1. F-43m GaP(110) on I-42d ZnSiAs2(110): r2SCAN+rVV10 with HSE06 band edges (remark: not checked against measurements) VBO (GaP − ZnSiAs$_{2}$) -0.39 eV, CBO (GaP − ZnSiAs$_{2}$) 0.13 eV
2. P-4m2 Ga2AsP(100) [zincblende (110)] on I4/mmm Nd2O2Te(101): r2SCAN+rVV10 with HSE06 band edges (remark: 4f levels left out) VBO (Ga$_{2}$AsP − Nd$_{2}$O$_{2}$Te) -0.72 eV, CBO (Ga$_{2}$AsP − Nd$_{2}$O$_{2}$Te) -1.13 eV
3. monoclinic As$_{2}$Te$_{3}$(001)/orthorhombic CaBr$_{2}$(100) interface: r2SCAN+rVV10 with HSE06 band edges VBO (As$_{2}$Te$_{3}$ − CaBr$_{2}$) 3.33 eV, CBO (As$_{2}$Te$_{3}$ − CaBr$_{2}$) -1.89 eV
4. orthorhombic SiSe$_{2}$(110)/orthorhombic Sr$_{3}$Sn$_{2}$O$_{7}$(100) interface: r2SCAN+rVV10 with HSE06 band edges VBO (SiSe$_{2}$ − Sr$_{3}$Sn$_{2}$O$_{7}$) -0.584 eV, CBO (SiSe$_{2}$ − Sr$_{3}$Sn$_{2}$O$_{7}$) -2.06 eV
5. rhombohedral KLaTe$_{2}$(11$\bar{2}$0)/cubic BaO(100) interface: r2SCAN+rVV10 with HSE06 band edges VBO (KLaTe$_{2}$ − BaO) 1.45 eV, CBO (KLaTe$_{2}$ − BaO) 0.18 eV
6. cubic NaBr(100)/orthorhombic Sr$_{3}$Sn$_{2}$O$_{7}$(100) interface: r2SCAN+rVV10 with HSE06 band edges VBO (NaBr − Sr$_{3}$Sn$_{2}$O$_{7}$) 0.104 eV, CBO (NaBr − Sr$_{3}$Sn$_{2}$O$_{7}$) 1.31 eV
7. orthorhombic Sr$_{2}$Si(001)/cubic PbS(100) interface: r2SCAN+rVV10 with HSE06 band edges VBO (Sr$_{2}$Si − PbS) 0.748 eV, CBO (Sr$_{2}$Si − PbS) 1.10 eV
8. P-4m2 InGaSb2(112) [zincblende (110)] on F-43m CdSe(110), fit 2: r2SCAN+rVV10 with dielectric-dependent hybrid r2SCAN band edges (remark: not checked against measurements) VBO (InGaSb$_{2}$ − CdSe) 1.73 eV, CBO (InGaSb$_{2}$ − CdSe) 0.03 eV